Calculations on Y6SnTe2Se3 (space group C2/m) with r2SCAN+rVV10 yield a compression modulus of 73 GPa.

With DFT-r2SCAN, we obtain for the Fe-Co-Sn compound Fe7Co8Sn (space group #139) a compression modulus of 190 GPa.

Calculations on magnesium lanthanum niobium oxide (Mg2LaNbO6) (space group #146) with SevenNet-0 (machine-learned potential) yield a compression modulus of 112 GPa.

Calculations on ordered TiFeCoIn0.5Ga0.5 (space group #115) with DFT-r2SCAN yield a compression modulus of 140 GPa.

With PET-OMat-S (machine-learned potential), we obtain for Ag2CdSiS3Te (space group Pc) a compression modulus of 39 GPa.

Calculations on MnTaOF5·4H2O (space group P21) with r2SCAN+U+rVV10 yield a compression modulus of 20 GPa.

With DFT-r2SCAN, we obtain for Tl6TeO12 (space group R-3) a compression modulus of 137 GPa.

Calculations on tantalum titanium molybdenum phosphide (TaTiMoP3) (space group #146) with PET-OMAD-S (machine-learned potential) yield a compression modulus of 185 GPa.

With DFT-r2SCAN, we obtain for cubic perovskite LiBaF3 a compression modulus of 80 GPa. As measured, it has a bulk modulus of 74.24 GPa (single crystal, 293 K, adiabatic, ultrasonic pulse).

With DFT-r2SCAN, we obtain for the Co-Ir compound Co3Ir (space group #44) a compression modulus of 237 GPa.

With DFT-r2SCAN, we obtain for the Fe-Co-Pt compound FeCoPt2 (space group #139) a compression modulus of 221 GPa.

With DFT-r2SCAN, we obtain for the Sc-Rh-Ga compound Sc2Rh3Ga (space group #164) a compression modulus of 169 GPa.